We ran DFT-r2SCAN on PaCoP in P-3m1 and found that its energy above the ground-state hull is 0.0 meV per atom, its atomisation energy per atom is 5.92 eV/atom, its electronic density of states at the Fermi level N(EF) is 0.69 per eV per atom, its Sommerfeld constant without mass enhancement is 4.89 mJ/(mol K²), its mass per unit volume is 10.8 g/cm^3 and its formation energy with SOC is -1.116 eV/atom.

We ran DFT-r2SCAN on Sc4Pd3Ga in R-3m and found that its energy above the ground-state hull is 1 meV per atom, its atomisation energy per atom is 4.76 eV/atom, its electronic density of states at the Fermi level N(EF) is 0.52 per eV per atom, its Sommerfeld constant without mass enhancement is 9.84 mJ/(mol K²) and its mass per unit volume is 6.51 g/cm^3.

When Cr2Ru in Fd-3m is calculated with DFT-r2SCAN, the energy above the ground-state hull is 218 meV per atom, the atomisation energy per atom is 4.21 eV/atom, the electronic density of states at the Fermi level N(EF) is 0.77 per eV per atom, the Sommerfeld constant without mass enhancement is 5.40 mJ/(mol K²) and the mass per unit volume is 9.40 g/cm^3.

We ran DFT-r2SCAN on Ba3Zn2In2 in C2/m and found that its energy above the ground-state hull is 59 meV per atom, its atomisation energy per atom is 2.35 eV/atom, its electronic density of states at the Fermi level N(EF) is 0.54 per eV per atom, its Sommerfeld constant without mass enhancement is 8.96 mJ/(mol K²) and its mass per unit volume is 5.19 g/cm^3.

We ran DFT-r2SCAN on TiV2B2 in P4/mbm and found that its energy above the ground-state hull is 92 meV per atom, its atomisation energy per atom is 5.96 eV/atom, its electronic density of states at the Fermi level N(EF) is 0.65 per eV per atom, its Sommerfeld constant without mass enhancement is 7.70 mJ/(mol K²) and its mass per unit volume is 5.51 g/cm^3.

We ran DFT-r2SCAN on Fe2RhPt in P4/mmm and found that its energy above the ground-state hull is 13 meV per atom, its atomisation energy per atom is 5.39 eV/atom, its electronic density of states at the Fermi level N(EF) is 0.50 per eV per atom, its Sommerfeld constant without mass enhancement is 4.76 mJ/(mol K²), its mass per unit volume is 12.57 g/cm^3 and its formation energy with SOC is -0.269 eV/atom.

We ran DFT-r2SCAN on HfTi2N3 in Immm and found that its energy above the ground-state hull is 32 meV per atom, its atomisation energy per atom is 6.92 eV/atom, its electronic density of states at the Fermi level N(EF) is 0.40 per eV per atom, its Sommerfeld constant without mass enhancement is 5.64 mJ/(mol K²), its mass per unit volume is 8.51 g/cm^3 and its formation energy with SOC is -1.901 eV/atom.

When Sr3Zn4Ga2 in C2/m is calculated with DFT-r2SCAN, the energy above the ground-state hull is 6 meV per atom, the atomisation energy per atom is 2.24 eV/atom, the electronic density of states at the Fermi level N(EF) is 0.58 per eV per atom, the Sommerfeld constant without mass enhancement is 12.42 mJ/(mol K²) and the mass per unit volume is 4.92 g/cm^3.